First-principles data

r2SCAN run on ε-Ti2N (P42/mnm) finished: superconducting gap parameter Δ = 0.035 meV, London penetration depth λ_L = 58 nm, coherence length ξ = 1700 nm, γ (with electron-phonon mass enhancement) = 4.3 mJ/(K² mol of formula units), D(E_F) including both spins = 0.45 per eV per atom, Drude plasma frequency = 3.9 eV
r2SCAN run on Ti4P3 (I-43d) finished: superconducting gap parameter Δ = 0.64 meV, superconducting gap spread = 28 %, London penetration depth λ_L = 81 nm, coherence length ξ = 62 nm, γ (with electron-phonon mass enhancement) = 15 mJ/(K² mol of formula units), D(E_F) including both spins = 0.57 per eV per atom
r2SCAN run on Nb5Pd4P4 (I4/m) finished: superconducting gap parameter Δ = 0.077 meV, London penetration depth λ_L = 89 nm, coherence length ξ = 600 nm, γ (with electron-phonon mass enhancement) = 18 mJ/(K² mol of formula units), D(E_F) including both spins = 0.41 per eV per atom, Drude plasma frequency = 2.6 eV
PBEsol+SOC run on Ta4WMo (P4/mmm, no. 123) finished: superconducting gap parameter Δ = 0.23 meV, superconducting gap spread = 60 %, London penetration depth λ_L = 37 nm, coherence length ξ = 320 nm, γ (with electron-phonon mass enhancement) = 21 mJ/(K² mol of formula units), D(E_F) including both spins = 0.97 per eV per atom
PBEsol+SOC run on NbIr (P4/mmm, no. 123) finished: superconducting gap parameter Δ = 0.95 meV, superconducting gap spread = 62 %, London penetration depth λ_L = 35 nm, coherence length ξ = 77 nm, γ (with electron-phonon mass enhancement) = 7.2 mJ/(K² mol of formula units), D(E_F) including both spins = 0.81 per eV per atom
r2SCAN run on MAX-phase Mo2GaC finished: superconducting gap parameter Δ = 1.6 meV, superconducting gap spread = 53 %, London penetration depth λ_L = 51 nm, coherence length ξ = 36 nm, γ (with electron-phonon mass enhancement) = 9.7 mJ/(K² mol of formula units), D(E_F) including both spins = 0.55 per eV per atom
PBEsol+SOC run on Mg2Tl (P-62m, no. 189) finished: superconducting gap parameter Δ = 0.11 meV, London penetration depth λ_L = 46 nm, coherence length ξ = 1000 nm, γ (with electron-phonon mass enhancement) = 4.0 mJ/(K² mol of formula units), D(E_F) including both spins = 0.37 per eV per atom, Drude plasma frequency = 5.3 eV
PBEsol+SOC run on Y2RhIrAl (Imm2, no. 44) finished: superconducting gap parameter Δ = 0.072 meV, London penetration depth λ_L = 78 nm, coherence length ξ = 760 nm, γ (with electron-phonon mass enhancement) = 8.5 mJ/(K² mol of formula units), D(E_F) including both spins = 0.50 per eV per atom, Drude plasma frequency = 3.0 eV
PBEsol+SOC run on Sn2Se3 (P-3m1, no. 164) finished: superconducting gap parameter Δ = 0.42 meV, superconducting gap spread = 63 %, London penetration depth λ_L = 77 nm, coherence length ξ = 160 nm, γ (with electron-phonon mass enhancement) = 7.2 mJ/(K² mol of formula units), D(E_F) including both spins = 0.35 per eV per atom
r2SCAN run on Ni2HfSb (P63/mmc, no. 194) finished: superconducting gap parameter Δ = 0.13 meV, superconducting gap spread = 72 %, London penetration depth λ_L = 71 nm, coherence length ξ = 350 nm, γ (with electron-phonon mass enhancement) = 9.8 mJ/(K² mol of formula units), D(E_F) including both spins = 0.70 per eV per atom
PBEsol+SOC run on Y3PdPt2In3 (P-62m) finished: superconducting gap parameter Δ = 0.050 meV, London penetration depth λ_L = 66 nm, coherence length ξ = 1200 nm, γ (with electron-phonon mass enhancement) = 20 mJ/(K² mol of formula units), D(E_F) including both spins = 0.67 per eV per atom, Drude plasma frequency = 3.6 eV
r2SCAN run on Zr2Cd (I4/mmm, no. 139) finished: superconducting gap parameter Δ = 0.47 meV, superconducting gap spread = 82 %, London penetration depth λ_L = 61 nm, coherence length ξ = 110 nm, γ (with electron-phonon mass enhancement) = 11 mJ/(K² mol of formula units), D(E_F) including both spins = 0.90 per eV per atom